At the r²SCAN level, Y2Ni3RhAs4 (space group P-4m2) shows a minimum Ni–As interatomic distance of 2.30 angstrom, a minimum Rh–As interatomic distance of 2.45 angstrom and a minimum Y–As interatomic distance of 3.12 angstrom.

At the r2SCAN+U+rVV10 level, Cs$_{3}$TlV$_{2}$Br$_{9}$ (space group C2/m) shows a minimum V–Br interatomic distance of 2.53 angstrom, a minimum Tl–Br interatomic distance of 3.07 angstrom and a minimum Cs–Br interatomic distance of 3.79 angstrom.

According to r²SCAN, LaYRu2Sn2 (space group Cm) has a minimum La–Ru interatomic distance of 2.56 angstrom, a minimum Ru–Sn interatomic distance of 2.64 angstrom and a minimum Y–Ru interatomic distance of 2.66 angstrom.

At the r2SCAN+rVV10 level, CaRhSn (space group P4/nmm) shows a minimum Rh–Sn interatomic distance of 2.66 angstrom and a minimum Ca–Rh interatomic distance of 3.10 angstrom.

At the r²SCAN level, RbNaTcO$_{4}$ (space group I$\bar{4}$) shows a minimum Tc–O interatomic distance of 1.77 angstrom, a minimum Na–O interatomic distance of 2.28 angstrom and a minimum Rb–O interatomic distance of 2.87 angstrom.

At the r²SCAN level, BaCo$_{8}$P$_{4}$ (space group I4/m) shows a minimum Co–P interatomic distance of 2.14 angstrom and a minimum Ba–P interatomic distance of 3.29 angstrom.

According to r²SCAN, La$_{2}$Co$_{15}$Al$_{2}$ (space group R$\bar{3}$m) has a NN Co–Co separation of 2.35 angstrom, a minimum Co–Al interatomic distance of 2.55 angstrom and a minimum La–Co interatomic distance of 2.94 angstrom.

At the r²SCAN level, Ca$_{2}$PtO$_{4}$ (space group Cmmm) shows a minimum Pt–O interatomic distance of 2.06 angstrom and a minimum Ca–O interatomic distance of 2.34 angstrom.